DFT results

- MoPt2-type CrNi2 (Immm): r2SCAN meta-GGA absolute value of the nuclear quadrupole coupling constant of nickel 5.61 MHz, highest zero-field quadrupole resonance frequency of the Ni nuclei 3.06 MHz